First-principles data

According to r²SCAN, monoclinic Ba5PdAg (P2_1/m) has a shortest Ba–Pd distance of 3.15 Å and a shortest Ba–Ag distance of 3.39 Å.

According to r²SCAN, tetragonal Ca5Pt2Bi (I4/mcm) has a minimum Pt–Pt interatomic distance of 2.75 Å, a shortest Ca–Pt distance of 2.98 Å and a shortest Ca–Bi distance of 3.39 Å.

At the r²SCAN level, CaYAu3 (Cmcm) shows a minimum Au–Au interatomic distance of 2.69 Å, a shortest Ca–Au distance of 2.96 Å and a shortest Y–Au distance of 3.13 Å.

At the r²SCAN level, monoclinic Y2MgHfO6 (P2_1/c) shows a shortest Hf–O distance of 2.06 Å, a shortest Mg–O distance of 2.08 Å and a shortest Y–O distance of 2.23 Å.

According to r²SCAN, orthorhombic Ca2Au9Zn3 (C222) has a shortest Au–Zn distance of 2.65 Å, a minimum Zn–Zn interatomic distance of 2.65 Å, a minimum Au–Au interatomic distance of 2.78 Å and a shortest Ca–Au distance of 2.96 Å.

According to r²SCAN, hexagonal Hf3Pt3Zn2 (P6_3/mcm) has a minimum Zn–Zn interatomic distance of 2.60 Å and a shortest Hf–Pt distance of 2.71 Å.

According to r2SCAN+U, monoclinic BaSr2CoF8 (P2/m) has a shortest Co–F distance of 2.05 Å, a shortest Sr–F distance of 2.42 Å and a shortest Ba–F distance of 2.56 Å.

According to r2SCAN+rVV10, Cs2AgScI6 (Fm-3m) has a shortest Sc–I distance of 2.88 Å, a shortest Ag–I distance of 2.99 Å and a shortest Cs–I distance of 4.15 Å.

According to r2SCAN+U+rVV10, monoclinic RbTiI3 (C2/m) has a shortest Ti–I distance of 2.91 Å and a shortest Rb–I distance of 3.64 Å.

At the r2SCAN+rVV10 level, rhombohedral KIn2AcBr6 (R3) shows a shortest Ac–Br distance of 3.02 Å, a shortest In–Br distance of 3.19 Å and a shortest K–Br distance of 3.19 Å.

At the r²SCAN level, hexagonal ScNi4B (P6/mmm) shows a shortest Ni–B distance of 1.99 Å, a minimum Ni–Ni interatomic distance of 2.41 Å, a shortest Sc–B distance of 2.78 Å and a shortest Sc–Ni distance of 2.78 Å.

At the r²SCAN level, tetragonal Ba3TaNb4O15 (P4/mbm) shows a shortest Nb–O distance of 1.97 Å, a shortest Ta–O distance of 1.97 Å and a shortest Ba–O distance of 2.81 Å.

According to r²SCAN, monoclinic Cs3CuF6 (C2/m) has a shortest Cu–F distance of 1.90 Å and a shortest Cs–F distance of 2.81 Å.

According to r²SCAN, MgHf2Ti2 (Cmmm) has a minimum Ti–Ti interatomic distance of 2.60 Å, a shortest Hf–Ti distance of 2.93 Å and a minimum Mg–Mg interatomic distance of 2.99 Å.

According to r²SCAN, rhombohedral PdSc3O6 (R-3) has a shortest Pd–O distance of 2.00 Å and a shortest Sc–O distance of 2.03 Å.

According to r2SCAN+rVV10, rhombohedral BaSn2Sb2 (R-3m) has a shortest Sn–Sb distance of 2.97 Å and a shortest Ba–Sb distance of 3.47 Å.

According to r²SCAN, tetragonal Pt9Al2Sb (P4/mmm) has a shortest Pt–Al distance of 2.71 Å, a minimum Pt–Pt interatomic distance of 2.74 Å and a shortest Pt–Sb distance of 2.79 Å.

According to r²SCAN, monoclinic Lu2Cr2C3 (C2/m) has a shortest Cr–C distance of 1.89 Å and a shortest Lu–C distance of 2.36 Å.

According to r²SCAN, triclinic RbNTeO3F4 (P-1) has a shortest N–O distance of 1.22 Å, a shortest Te–F distance of 1.89 Å and a shortest Rb–F distance of 2.83 Å.

At the r²SCAN level, monoclinic La3Rh4Al7 (C2/m) shows a shortest Rh–Al distance of 2.47 Å and a shortest La–Rh distance of 2.89 Å.

According to r²SCAN, rhombohedral Ir3S8 (R-3) has a minimum S–S interatomic distance of 2.13 Å and a shortest Ir–S distance of 2.34 Å.

At the r2SCAN+U level, CrSnRuO6 (P42nm) shows a shortest Ru–O distance of 1.95 Å, a shortest Cr–O distance of 1.96 Å and a shortest Sn–O distance of 2.04 Å.

At the r2SCAN+rVV10 level, rhombohedral GeSe (germanium selenide) (R-3m) shows a shortest Ge–Se distance of 2.55 Å.

At the r2SCAN+U level, SrNi2Fe2O7 (I4/mmm) shows a shortest Fe–O distance of 1.84 Å, a shortest Ni–O distance of 2.00 Å and a shortest Sr–O distance of 2.79 Å.

At the r²SCAN level, orthorhombic Sr2NiIrIn4 (Amm2) shows a shortest Ni–In distance of 2.70 Å, a shortest Ir–In distance of 2.78 Å, a shortest Sr–Ni distance of 3.04 Å and a shortest Sr–Ir distance of 3.08 Å.

According to r2SCAN+rVV10, triclinic C12H8AgN3O5 (P-1) has a shortest N–H distance of 1.01 Å, a shortest C–H distance of 1.08 Å, a shortest C–O distance of 1.24 Å, a shortest O–N distance of 1.25 Å, a shortest C–N distance of 1.33 Å and a shortest Ag–N distance of 2.25 Å.

According to r²SCAN, monoclinic Nb2V4Co3C3 (C2/c) has a shortest V–C distance of 1.97 Å, a shortest Nb–C distance of 2.23 Å and a shortest V–Co distance of 2.49 Å.

At the r²SCAN level, tetragonal ScNi2Si2 (P4/nmm) shows a shortest Ni–Si distance of 2.22 Å and a shortest Sc–Si distance of 2.89 Å.

At the r2SCAN+rVV10 level, orthorhombic Tl2GaCl3 (Immm) shows a shortest Ga–Cl distance of 2.98 Å and a shortest Tl–Cl distance of 3.14 Å.

At the r²SCAN level, monoclinic Ba2Sr8Mg (C2/m) shows a minimum Sr–Sr interatomic distance of 3.95 Å, a shortest Sr–Mg distance of 3.96 Å and a shortest Ba–Mg distance of 4.06 Å.

According to r²SCAN, tetragonal In2IrO6 (P4_2/mnm) has a shortest Ir–O distance of 1.87 Å and a shortest In–O distance of 2.10 Å.

According to r2SCAN+rVV10, CrTa2S6 (C2/m) has a shortest Ta–S distance of 2.36 Å and a shortest Cr–S distance of 2.40 Å.